Crystal, Space group, Method, Result
In7P5S3, "R3m, rhombohedral", r2SCAN+rVV10, "unit cell volume (hexagonal axes, 45 atoms) 1168 Å³"
VRu2Zn, "P4/mmm, tetragonal", vdW-DF-cx, unit cell volume 52.81 Å³; number of formula units Z 1
Ag3BiCd2O6, "C2/m, monoclinic", DFT-r2SCAN, unit cell volume (Z = 2) 376.8 Å³; volume per atom 15.70 Å³
D022 TaPd3, I4/mmm, DFT-r2SCAN, unit cell volume (8 atoms) 121.4 Å³; volume per atom 15.18 Å³
V4Pd3AuNi16, P-43m, DFT-r2SCAN, unit cell volume (24 atoms) 280.4 Å³
HfTaW2Si4, "Pmmm, orthorhombic", PET-OMat-S (machine-learned potential), unit cell volume 124.9 Å³; number of formula units Z 1
CoPtNi, "P3m1, trigonal", PET-OMat-S (machine-learned potential), unit cell volume 38.29 Å³; number of atoms in the cell 3
Cu2HgGeSe2Te2, "P1, triclinic", PET-MAD-S 1.6 (machine-learned potential), unit cell volume 415.2 Å³; number of formula units Z 2
Ti3RuO8, Cm, r2SCAN+U, unit cell volume (72 atoms) 756.7 Å³; volume per atom 10.51 Å³
In4GaPSb4, Imm2, DFT-PBEsol, unit cell volume 626.2 Å³; number of atoms in the cell 20; volume per atom 31.31 Å³
Ti2V2C3N, "Cmmm, orthorhombic", DFT-r2SCAN, unit cell volume (16 atoms) 150.9 Å³
La2ZnO4, Pnma, r2SCANh, unit cell volume 481.0 Å³; number of formula units Z 4; volume per atom 17.18 Å³
Ba2CoF6, "I4/mmm, tetragonal", SevenNet-0 (machine-learned potential), unit cell volume (Z = 2) 284.6 Å³
SrCo2SiGe, "I4mm, tetragonal", TM, unit cell volume 163.6 Å³; number of formula units Z 2
Al2PAs, "P-4m2, tetragonal", r2SCAN+D3(BJ), unit cell volume 85.83 Å³; number of formula units Z 1; volume per atom 21.46 Å³
InZrAg, "P6_3/mmc, hexagonal", PET-MAD-S 1.6 (machine-learned potential), unit cell volume (Z = 2) 121.7 Å³
ordered ZrI0.5Br1.5, "Pm, monoclinic", r2SCAN+rVV10, unit cell volume (6 atoms) 159.2 Å³
Y8Ge5P, I-4, DFT-r2SCAN, unit cell volume 679.6 Å³; number of atoms in the cell 28; volume per atom 24.27 Å³
KLiGeCl6, "F-43m, cubic", r2SCANh, unit cell volume (Z = 4) 884.6 Å³; volume per atom 24.57 Å³
FeNb2S6, "Cm, monoclinic", PET-OMat-S+D3(BJ) (machine-learned potential), unit cell volume (Z = 2) 312.6 Å³
SnBiTe3, "R-3, rhombohedral", SCAN+rVV10, "unit cell volume (hexagonal axes, Z = 6) 1062 Å³"
Na3YCl6 (sodium yttrium chloride), "R-3, rhombohedral", DFT-r2SCAN, "unit cell volume (hexagonal axes, 30 atoms) 791.2 Å³; volume per atom 26.37 Å³"
Ta4Pd, Fmmm, PET-MAD-S 1.6 (machine-learned potential), unit cell volume 346.4 Å³; number of formula units Z 4
YPd2Ga3, "P6/mmm, hexagonal", DFT (LDA), unit cell volume (6 atoms) 98.76 Å³
Sb2(HPO3)3, "P-1, triclinic", DFT-r2SCAN, unit cell volume (Z = 2) 485.5 Å³
In2Ga2PAs3, "P3m1, trigonal", DFT-HSE06, unit cell volume 200.0 Å³; number of atoms in the cell 8
fcc copper, -, revTPSS, unit cell volume (4 atoms) 44.80 Å³
Y2InP, C2/m, DFT-PBEsol, unit cell volume (8 atoms) 202.2 Å³; volume per atom 25.27 Å³
antiferrodistortive strontium titanium oxide, -, SevenNet-0 (machine-learned potential), unit cell volume 245.1 Å³; number of formula units Z 4
AgMgGaSe3, Cm, DFT-r2SCAN, unit cell volume 305.0 Å³; number of formula units Z 2; volume per atom 25.42 Å³
Bi3SiS6, "Cmc2_1, orthorhombic", r2SCAN+rVV10, unit cell volume (40 atoms) 988.4 Å³
TiCo2Al2, R3m, DFT-PBEsol, "unit cell volume (hexagonal axes, 15 atoms) 195.0 Å³"